Computed values

When Ti5Cu8Ga3 (space group Pm-3m, no. 221) is calculated with PBEsol, Reuss's bound at 300 K, the Reuss-averaged bulk modulus at room temperature (PBEsol) is 140.5 GPa.